Computed values

According to r2SCAN meta-GGA, cubic Ge7 Ni16 Sc6 [Fm-3m] has a unit cell volume (Z = 4) of 1542 Å³ and a volume per atom of 13.29 Å³.
According to r2SCAN meta-GGA, monoclinic Be1 Li2 O2 [P2] has a unit cell volume (20 atoms) of 157.6 Å³ and a volume per atom of 7.880 Å³.